Within MS-B86bl, Ta8Sb (space group I4/mmm) is found to have a conventional cell volume (Z = 2) of 327.2 Å³. bcc Mo was studied in AM05, where its conventional cell volume equals 30.64 Å³, its number of atoms in the cell equals 2 and its volume per atom equals 15.32 Å³.